First-principles data

When TiPdBa<sub>2</sub>O<sub>6</sub> (Fm-3m, cubic) is calculated with r2SCAN, the electron effective mass is 0.37 m_0.
When ScCdAgCl₆ (No. 163) is calculated with r2SCAN+rVV10, the electron effective mass is 4.00 m_0.
When LaYO2Te (I4mm) (-2.4% biaxial strain in the (001) plane) is calculated with BLYP, the electron effective mass is 5.11 m_0.
We ran PBEsol on SrAsP (Pna21) (remark: doubtful: two programs disagree under PBEsol) and found that its electron effective mass is 0.92 m_0.
We ran LDA on YSbV2O8 (P2) and found that its electron effective mass is 1.97 m_0.
When MgCaLi<sub>2</sub>Cl<sub>6</sub> (R3, rhombohedral) is calculated with r2SCAN, the electron effective mass is 1.50 m_0.
We ran rev-vdW-DF2 on AgAuP2O4 (Pm) (1 + 1 superlattice) and found that its electron effective mass is 0.77 m_0.
When Cu<sub>2</sub>TlKBr<sub>4</sub> (I222, orthorhombic) is calculated with r2SCAN+rVV10, the electron effective mass is 2.70 m_0.